DFT results

## NpO3 (R-3c)
r2SCAN with the gap of HSE06, with independent particles results
film's extinction coefficient k at 248 nm: 1.16
film's refractive index n at 248 nm: 2.07

## TiWCu (P4/nmm)
r2SCAN, with independent particles results
film's extinction coefficient k at 248 nm: 3.13
film's refractive index n at 248 nm: 2.50